compound, symmetry, method, result
Sc2Ta4Al3C3, C2/c, DFT (r2SCAN), distance to the convex hull 0.0 meV/atom; cohesive energy Ec 6.79 eV per atom; density of states at the Fermi energy 0.56 per eV per atom; unrenormalized Sommerfeld coefficient γ0 15.7 mJ/(mol K²); mass per unit volume 8.49 g/cc; spin-orbit-corrected formation energy per atom -0.670 eV per atom
Ti2Au6Al, P4_2/mnm, DFT (r2SCAN), distance to the convex hull 59 meV/atom; cohesive energy Ec 4.11 eV per atom; density of states at the Fermi energy 0.52 per eV per atom; unrenormalized Sommerfeld coefficient γ0 10.98 mJ/(mol K²); mass per unit volume 14.37 g/cc; spin-orbit-corrected formation energy per atom -0.416 eV per atom
YbCu4Al8, I4/mmm, DFT (r2SCAN), vibrational entropy at 50 K 22 J/(mol K); vibrational entropy at 100 K 95 J/(mol K); vibrational entropy at 200 K 244 J/(mol K); vibrational entropy at 298 K 356 J/(mol K); vibrational entropy at 600 K 571 J/(mol K); vibrational entropy at 1000 K 733 J/(mol K)
TaMn, P4/nmm, r2SCAN+DMFT at 600 K with a fixed double counting, share of the density of states projected onto magnetic ions at the poorer gap edge in dynamical mean-field theory (0 if there is no gap or a wide band sets it) 0.00 %; electronic heat capacity coefficient by DMFT 10.4 mJ/(mol K²)